Simulation summary

Ru(101̄1) (P6₃/mmc)/Sr₃P₂O₈(0001) (R3̄m), lattice match 2
functional: r2SCAN+rVV10
remark: this method failed a lab check: work of separation
ideal work of separation (W_sep): 0.836 J m-2